Computed values

According to r2SCAN+rVV10, BeZn15 (P-6m2) has a cell volume (16 atoms) of 218.2 Å³ and a volume per atom of 13.64 Å³.
At the r2SCAN meta-GGA level, Ge3Si2C (I-4m2) shows a cell volume (Z = 2) of 216.1 Å³.
According to HSE06 hybrid DFT, Ag5Cl7 (#139) has a cell volume of 627.6 Å³, a number of formula units Z of 2 and a volume per atom of 26.15 Å³.
At the r2SCAN meta-GGA level, ordered MnSe0.5S0.5 (#187) shows a cell volume of 73.44 Å³, a number of atoms in the cell of 4 and a volume per atom of 18.36 Å³.
According to Tersoff (force field), Ge3Si7 (Imm2) has a cell volume of 415.3 Å³, a number of formula units Z of 2 and a volume per atom of 20.77 Å³.
According to HSE12, NiYGe2 (#166) has a cell volume (hexagonal axes, Z = 3) of 210.3 Å³.
According to DFT (PBEsol), HgNaRb2F6 (#225) has a cell volume (Z = 4) of 680.7 Å³.
At the r2SCAN meta-GGA level, CsHg (P-1) shows a cell volume of 390.6 Å³ and a number of formula units Z of 4.
According to r2SCAN meta-GGA, WSi2 (Pnma) has a cell volume of 169.4 Å³ and a number of formula units Z of 4.
According to r2SCAN meta-GGA, ordered Hf0.25Zr0.75C (#221) has a cell volume (8 atoms) of 103.4 Å³.
According to r2SCAN+U, Ni2O5S (#141) has a cell volume (32 atoms) of 349.1 Å³.
According to HSE06 hybrid DFT, Ga2AgNaS2Te2 (#5) has a cell volume (16 atoms) of 426.4 Å³ and a volume per atom of 26.65 Å³.
According to LDA+SOC, VTaC2 (#164) has a cell volume (4 atoms) of 40.92 Å³.
According to r2SCAN meta-GGA, ordered V3As0.75P0.25 (#202) has a cell volume of 822.2 Å³ and a number of atoms in the cell of 64.
At the DFT (PBEsol) level, Pb3C2Ge (#156) shows a cell volume of 134.4 Å³ and a number of atoms in the cell of 6.
At the r2SCAN+rVV10 level, potassium iodide (#63) shows a cell volume (Z = 4) of 322.2 Å³.
According to DFT (PBE), LaZnKH6 (#156) has a cell volume (9 atoms) of 102.2 Å³ and a volume per atom of 11.36 Å³.
At the rVV10 level, SnGe5P6 (#8) shows a cell volume (24 atoms) of 563.4 Å³ and a volume per atom of 23.48 Å³.
At the r2SCAN meta-GGA level, Ni2Sc3 (#148) shows a cell volume (hexagonal axes) of 810.9 Å³, a number of atoms in the cell of 45 and a volume per atom of 18.02 Å³.
According to r2SCAN meta-GGA, CuMn (#123) has a cell volume (Z = 1) of 25.88 Å³.
At the r2SCAN meta-GGA level, Ga3Ta5 (#140) shows a cell volume of 532.2 Å³ and a number of formula units Z of 4.
According to r2SCAN meta-GGA, Ca3GeO5 (#129) has a cell volume (Z = 2) of 259.6 Å³.
At the r2SCAN meta-GGA level, Nb3Ta3Ce2Se6S6 (#189) shows a cell volume (20 atoms) of 445.2 Å³.
At the r2SCAN+rVV10 level, CuLi2As (#63) shows a cell volume of 248.5 Å³ and a number of atoms in the cell of 16.
According to r2SCAN meta-GGA, Zr8N9 (P-3m1) has a cell volume of 210.3 Å³, a number of formula units Z of 1 and a volume per atom of 12.37 Å³.
According to DFT (PBEsol), C15 Ir2Ca (#227) has a cell volume (24 atoms) of 420.3 Å³ and a volume per atom of 17.51 Å³.
At the HSE06+D3(BJ) level, Ta2O5 (C2/m) shows a cell volume (Z = 2) of 190.3 Å³.
According to DFT (PBEsol), CrCo2 (Cmcm) has a cell volume of 122.6 Å³ and a number of formula units Z of 4.
According to SevenNet-0 (machine-learned potential), hafnium nitride (#189) has a cell volume of 76.78 Å³ and a number of formula units Z of 3.
According to HSE06 hybrid DFT, Ga2BeSiN4 (#7) has a cell volume (Z = 2) of 155.5 Å³.
According to r2SCAN+D3(BJ), SnAgBaNaS4 (#82) has a cell volume (Z = 2) of 405.6 Å³.
According to r2SCAN meta-GGA, Bi2NaLiTe4 (#10) has a cell volume (8 atoms) of 252.0 Å³ and a volume per atom of 31.50 Å³.